We ran r2SCAN on N6 Sc3 Ta1 Zr2 (space group C2/m, monoclinic) and found that its unit cell volume (Z = 2) is 273.4 Å³ and its volume per atom is 11.39 Å³.
We ran MACE-MPA-0 (machine-learned potential) on WTaSi (space group Ima2) and found that its unit cell volume is 180.2 Å³, its number of atoms in the cell is 12 and its volume per atom is 15.02 Å³.
We ran r2SCAN on Lu2 O7 Ta2 (space group Fd$\bar{3}$m, cubic) and found that its unit cell volume (Z = 8) is 1045 Å³.
We ran MACE-MPA-0 (machine-learned potential) on V (space group Im-3m) and found that its unit cell volume (2 atoms) is 26.45 Å³ and its volume per atom is 13.22 Å³.
When C1 Ge5 Nb1 Si5 (space group P3m1, trigonal) is calculated with r2SCAN, the unit cell volume is 238.3 Å³, the number of formula units Z is 1 and the volume per atom is 19.86 Å³.
When N4 Pd1 Pt1 Y4 (space group Cmmm, orthorhombic) is calculated with r2SCAN, the unit cell volume (20 atoms) is 301.2 Å³.
We ran HSE12 on Ga1 Mn1 Rh2 (space group Fm$\bar{3}$m, cubic) and found that its unit cell volume (Z = 4) is 221.7 Å³.
When Cd8Ga7AlP8S8 (space group P1) is calculated with r2SCANh, the unit cell volume is 716.5 Å³, the number of formula units Z is 1 and the volume per atom is 22.39 Å³.
We ran PBE on Nb1 Ta3 (space group Fm$\bar{3}$m, cubic) and found that its unit cell volume is 291.9 Å³ and its number of formula units Z is 4.
We ran r2SCAN+rVV10 on AlSbTe (space group Pnma) and found that its unit cell volume (12 atoms) is 384.2 Å³.
When Ta2Al (space group Fmmm) is calculated with PBEsol, the unit cell volume (Z = 4) is 203.4 Å³.
When Al2 As1 B2 N3 (space group Pmm2, orthorhombic) is calculated with PBE+D3, the unit cell volume (Z = 1) is 111.8 Å³.
We ran PET-MAD-S 1.6+D3(BJ) (machine-learned potential) on Fr1 La1 S2 (space group P6$_3$/mmc, hexagonal) and found that its unit cell volume (8 atoms) is 263.2 Å³ and its volume per atom is 32.90 Å³.
We ran PBE on Fe2CoNi (space group I4/mmm) and found that its unit cell volume is 90.60 Å³, its number of formula units Z is 2 and its volume per atom is 11.33 Å³.
When Ba1 Se4 Y2 (space group Pnma, orthorhombic) is calculated with r2SCAN, the unit cell volume is 815.9 Å³, the number of atoms in the cell is 28 and the volume per atom is 29.14 Å³.
We ran r2SCAN+U on Al1 Mn1 O4 Sc1 (space group Pnma, orthorhombic) and found that its unit cell volume is 330.1 Å³ and its number of atoms in the cell is 28.